Computed values

We ran HSEsol on MgHgZn2Se4 (I-42m) and found that its total spin moment is 0.00 μB per formula unit.